{"formula": "ZrNbCGa", "sg": "P-3m1, #164", "xc": "PET-MAD-S 1.6 (machine-learned potential)", "elastic stiffness constant C44 [GPa]": 119.3, "Poisson's ratio (Hill)": 0.233, "polycrystalline longitudinal sound velocity [km s⁻¹]": 6.371, "isotropic aggregate VS [km s⁻¹]": 3.761, "θD from the mean sound velocity [K]": 495.8}
{"formula": "Ti2ZrCo3", "sg": "P4/mmm, #123", "xc": "MACE-MPA-0 (machine-learned potential)", "elastic stiffness constant C44 [GPa]": 34.16, "Poisson's ratio (Hill)": 0.366, "polycrystalline longitudinal sound velocity [km s⁻¹]": 5.433, "isotropic aggregate VS [km s⁻¹]": 2.495, "θD from the mean sound velocity [K]": 346.2}